When orthorhombic ordered Zr0.25Ti0.75N (Cmmm) is calculated with Meep, on r2SCAN, the contrast of the mask's dense lines is 98.9 % and the mask's difference in best focus between two pitches is 6.7 nm.